Simulation summary

| formula | symmetry | case | functional | result |
|---|---|---|---|---|
| Hf7TiO16 | Fm-3m | compare: mixture | DFT-LDA | band gap calculated within the local density approximation 1.84 eV |
| HoSe2 | No. 129 | - | DFT (r2SCAN) | unscreened Drude plasma energy 5.48 eV; lowest principal unscreened plasma frequency 0.25 eV; lowest plasmon energy 18.27 eV; opaque-surface solar absorptance α_sol 48 %; width of the hyperbolic region 1.75 eV |